HSE06 predicts that SnHg₂GeAsP₃ (P1) has a volume of the conventional unit cell of 195.7 Å³, a number of atoms in the cell of 8 and a volume per atom of 24.47 Å³.
r²SCAN+D3(BJ) predicts that CsRbN3I (P4212) has a volume of the unit cell (Z = 2) of 335.8 Å³.
r²SCAN+rVV10 gives SmKS₂ (R3̄m) a volume of the conventional unit cell (hexagonal axes) of 319.8 Å³ and a number of atoms in the cell of 12.
PBEsol gives Al₃NPSb (Cm) (remark: doubtful: it relaxed to a cell whose proportions differ from the given one's by over 8%) a cell volume V (Z = 2) of 218.8 Å³.
PBEsol gives Y₂Ge₅ (Pmmn) a volume of the conventional unit cell of 283.6 Å³, a number of atoms in the cell of 14 and a volume per atom of 20.26 Å³.
r²SCAN+rVV10 gives GeRu₂O₇ (Fmmm) a unit cell volume (80 atoms) of 1041 Å³.
r2SCAN predicts that MnTiAs (Pnma) has a cell volume of 175.1 Å³ and a number of atoms in the cell of 12.
r2SCAN gives Sn₄Sc₈TeSe₃ (R3̄m) a volume of the unit cell (hexagonal axes) of 1139 Å³ and a number of formula units Z of 3.
r2SCAN predicts that ZnCuIr₂ (C2/m) has a cell volume V (8 atoms) of 107.8 Å³.
r²SCAN+rVV10 predicts that orthorhombic PbSrO₃ (Pnma) has a volume of the conventional unit cell (20 atoms) of 292.0 Å³ and a volume per atom of 14.60 Å³.
r²SCAN+D3(BJ) predicts that C32H34N2O2Se2 (P-1) has a volume of the conventional unit cell (72 atoms) of 650.6 Å³.
r2SCAN predicts that WV₂O₈ (Cm) has a volume of the unit cell of 285.6 Å³ and a number of atoms in the cell of 22.
r2SCAN predicts that Rh2Ag5AlSi2 (P4/mmm) has a volume of the unit cell (10 atoms) of 154.5 Å³.
r2SCAN predicts that ScNbGaC (P-6m2) has a unit cell volume of 123.5 Å³ and a number of atoms in the cell of 8.
PET-OMat-S (machine-learned potential) predicts that CrSO₆ (P4mm) has a volume of the unit cell (Z = 1) of 109.9 Å³.
r2SCAN predicts that Pu₃CrRb₂O₁₂ (C2/m) has a volume of the conventional unit cell (36 atoms) of 602.3 Å³.
r2SCAN gives InVO4 (I41/a) a conventional cell volume of 264.0 Å³, a number of formula units Z of 4 and a volume per atom of 11.00 Å³.
SevenNet-l3i5+D3(BJ) (machine-learned potential) gives AlInO₃ (Cm) a volume of the unit cell of 223.9 Å³ and a number of formula units Z of 4.
PET-OMat-S (machine-learned potential) gives CdKSb (P6₃mc) a unit cell volume (Z = 2) of 243.9 Å³.
HSE06 predicts that SnCu₆TeSe₄S₄ (Imm2) has a unit cell volume of 699.7 Å³ and a number of formula units Z of 2.
PBEsol gives AuMgSrSi₂ (I4̄m2) a unit cell volume of 200.9 Å³, a number of atoms in the cell of 10 and a volume per atom of 20.09 Å³.
vdW-DF3-opt2 predicts that NaCuC2 (P4/mmm) has a unit cell volume of 67.60 Å³ and a number of atoms in the cell of 4.
r2SCAN gives InNb₂Ti (P4₂/mmc) a unit cell volume (8 atoms) of 147.7 Å³.
PET-OMat-S (machine-learned potential) predicts that SnSi9 (Cm) has a conventional cell volume (20 atoms) of 433.2 Å³.
PBEsol predicts that ordered Tl₂S₀.₅Te₀.₅ (P1̄) has a cell volume V of 189.2 Å³ and a number of atoms in the cell of 6.
r²SCAN+U gives RbTiI3 (Pnma) a volume of the unit cell (Z = 4) of 818.8 Å³.
rev-vdW-DF2 gives Zr₃SnS₄Se₄ (P3m1) a conventional cell volume of 293.2 Å³ and a number of formula units Z of 1.
PBEsol gives Cd₆Te₃S₂Se (Cm) a volume of the unit cell of 715.4 Å³ and a number of atoms in the cell of 24.
r2SCAN predicts that cubic perovskite TiCaO₃ has a volume of the unit cell of 57.44 Å³ and a number of atoms in the cell of 5.
PBEsol predicts that Ga₂Zn₂Y (Fmmm) has a unit cell volume of 350.9 Å³ and a number of atoms in the cell of 20.
r²SCAN+rVV10 predicts that CdLaCsTe₃ (Cmcm) has a unit cell volume of 944.2 Å³ and a number of formula units Z of 4.
r2SCAN gives MgZn3Se2TeS (Cm) a unit-cell volume of 385.1 Å³, a number of atoms in the cell of 16 and a volume per atom of 24.07 Å³.